Compound & Method & Remark & Result \\
\hline
hexagonal Ho(10$\bar{1}$1) deposited on orthorhombic AuSn$_{4}$(001) & r2SCAN+rVV10 & - & ideal work of separation 2.64 J m-2; shortest interatomic distance across the interface 2.85 Å; Φ(Ho) − Φ(AuSn$_{4}$) -1.07 eV \\
P63mc ZnO(11-20) on P42/nmc ZrO2(100), fit 2 & r2SCAN+rVV10 & - & ideal work of separation 1.35 J m-2; shortest interatomic distance across the interface 1.87 Å; interfacial dipole shift 1.09 eV \\
cubic AlAs(110) deposited on orthorhombic LaOS(111) & r2SCAN+rVV10 & - & ideal work of separation 0.492 J m-2; shortest interatomic distance across the interface 2.31 Å; interfacial dipole shift 1.05 eV \\
Co(0001) on VN(001) (rock salt structure) & r2SCAN+rVV10 & - & ideal work of separation 2.50 J m-2; work of adhesion (capped at twice the metal surface energy) 2.50 J m-2; contact angle 91.1 °; equilibrium interface separation d$_{eq}$ 1.94 Å \\
cubic CoSi(110) deposited on orthorhombic Ni$_{2}$Si(001) & r2SCAN+rVV10 & - & ideal work of separation 3.42 J m-2; shortest interatomic distance across the interface 2.19 Å; Φ(CoSi) − Φ(Ni$_{2}$Si) 0.35 eV \\
rhombohedral YOF(0001) deposited on trigonal CaCd$_{2}$As$_{2}$(0001) & r2SCAN+rVV10 & - & ideal work of separation 0.362 J m-2; shortest interatomic distance across the interface 2.66 Å; interfacial dipole shift -0.487 eV \\
orthorhombic Rb$_{2}$Se$_{3}$(110) deposited on tetragonal CuInS$_{2}$(101) & r2SCAN+rVV10 & - & ideal work of separation 0.557 J m-2; shortest interatomic distance across the interface 2.59 Å; interfacial dipole shift -1.44 eV \\
orthorhombic CuTe(001) deposited on 6H SiC(0001)B & r2SCAN+rVV10 & this method failed a lab check: work of separation & ideal work of separation 0.616 J m-2 \\
hexagonal WC(11$\bar{2}$0) deposited on hexagonal ZnO(11$\bar{2}$0) & r2SCAN+rVV10 & this method failed a lab check: work of separation & ideal work of separation 2.47 J m-2 \\
trigonal BaMg$_{2}$Bi$_{2}$(10$\bar{1}$1) deposited on monoclinic Sb$_{2}$AsS$_{2}$(20$\bar{1}$) & r2SCAN+rVV10 & - & ideal work of separation 0.54 J m-2; shortest interatomic distance across the interface 2.65 Å \\
Cmcm YSi(111) on Pm-3m SrZrO3(110), fit 3 & r2SCAN+rVV10 & this method failed a lab check: work of separation & ideal work of separation 1.65 J m-2 \\
cubic Co$_{2}$MnSn(100) deposited on cubic GdSb(100) & r2SCAN+rVV10 & - & ideal work of separation 3.42 J m-2; shortest interatomic distance across the interface 2.63 Å; Φ(Co$_{2}$MnSn) − Φ(GdSb) 0.218 eV \\
tetragonal MgF$_{2}$(100) deposited on cubic Ge(100) & r2SCAN+rVV10 & - & ideal work of separation 0.390 J m-2; shortest interatomic distance across the interface 2.12 Å; interfacial dipole shift 0.448 eV \\
Ir(111) on YPO4(100) (zircon structure) & r2SCAN+rVV10 & this method failed a lab check: a work of adhesion's change between two substrates & ideal work of separation 0.85 J m-2; work of adhesion (capped at twice the metal surface energy) 0.85 J m-2; contact angle 135 ° \\
trigonal CaMg$_{2}$Sb$_{2}$(0001) deposited on rhombohedral GeSb$_{2}$Te$_{4}$(0001) & r2SCAN+rVV10 & - & ideal work of separation 0.395 J m-2; shortest interatomic distance across the interface 2.92 Å; interfacial dipole shift -0.0891 eV \\
hexagonal Lu(10$\bar{1}$0) deposited on tetragonal Ga$_{2}$AsP(100) [zincblende (110)] & r2SCAN+rVV10 & this method failed a lab check: work of separation & ideal work of separation 2.54 J m-2 \\
Zn(0001) on top of SrVO$_{3}$(110) & r2SCAN+rVV10 & - & ideal work of separation 0.63 J m-2; work of adhesion (capped at twice the metal surface energy) 0.63 J m-2; contact angle 84 °; equilibrium interface separation d$_{eq}$ 2.35 Å \\
trigonal Sc$_{2}$C(0001) deposited on cubic CaO(100) & r2SCAN+rVV10 & this method failed a lab check: work of separation & ideal work of separation 0.425 J m-2 \\
Fd-3m ZnFe2O4(100) on I-42m Cu2ZnSiTe4(001) & r2SCAN+rVV10 & - & ideal work of separation 1.13 J m-2; shortest interatomic distance across the interface 1.85 Å; interfacial dipole shift 1.41 eV \\
rhombohedral GaF$_{3}$(10$\bar{1}$4) deposited on cubic CuI(110) & r2SCAN+rVV10 & - & ideal work of separation 0.389 J m-2; shortest interatomic distance across the interface 2.17 Å; interfacial dipole shift 1.70 eV \\
P-3m1 La2O3(0001) on C2/m MgMoO4(110) & r2SCAN+rVV10 & - & ideal work of separation 0.98 J m-2; shortest interatomic distance across the interface 1.97 Å; interfacial dipole shift -0.25 eV \\
hexagonal MoN(10$\bar{1}$0) deposited on cubic YPd$_{3}$(100) & r2SCAN+rVV10 & - & ideal work of separation 3.05 J m-2; shortest interatomic distance across the interface 1.98 Å; Φ(MoN) − Φ(YPd$_{3}$) -0.55 eV \\
cubic Cu(110) deposited on orthorhombic BaSiN$_{2}$(010), lattice match 2 & r2SCAN+rVV10 & this method failed a lab check: work of separation & ideal work of separation 0.948 J m-2 \\
Fm-3m RbF(100) on Pm-3m SrTiO3(100), fit 2 & r2SCAN+rVV10 & - & ideal work of separation 0.579 J m-2; shortest interatomic distance across the interface 1.97 Å; interfacial dipole shift -2.26 eV \\
cubic HfN(100) deposited on tetragonal BaTiO$_{3}$(100) & r2SCAN+rVV10 & this method failed a lab check: work of separation & ideal work of separation 2.22 J m-2 \\
orthorhombic CrB(111) deposited on orthorhombic Sc$_{2}$Se$_{3}$(001) & r2SCAN+rVV10 & this method failed a lab check: work of separation & ideal work of separation 1.12 J m-2 \\
Sn(100) on top of MgGa$_{2}$O$_{4}$(001) & r2SCAN+rVV10 & this method failed a lab check: a work of adhesion's change between two substrates & ideal work of separation 0.39 J m-2; work of adhesion (capped at twice the metal surface energy) 0.39 J m-2; contact angle 110 ° \\
I-42d ZnGeP2(101) on I-42d CuAlSe2(101), fit 2 & r2SCAN+rVV10 & - & work of separation W$_{sep}$ 1.13 J m-2; shortest interatomic distance across the interface 2.17 Å \\
Fm-3m VN(100) on Fm-3m Ir(100) & r2SCAN+rVV10 & - & ideal work of separation 3.74 J m-2; shortest interatomic distance across the interface 2.05 Å; Φ(VN) − Φ(Ir) -2.13 eV \\
Sr(001) on LaScO3(100) (orthorhombic perovskite structure) & r2SCAN+rVV10 & this method failed a lab check: a work of adhesion's change between two substrates & ideal work of separation 0.95 J m-2; work of adhesion (capped at twice the metal surface energy) 0.84 J m-2; contact angle 0 ° \\
Pm-3m FeNi3(100) on I4/mmm Ca4Bi2O(001) & r2SCAN+rVV10 & this method failed a lab check: work of separation & ideal work of separation 1.75 J m-2 \\
I-42d CuGaS2(110) on P2/c Lu2WO6(001) & r2SCAN+rVV10 & - & ideal work of separation 1.31 J m-2; shortest interatomic distance across the interface 1.82 Å; interfacial dipole shift 0.93 eV \\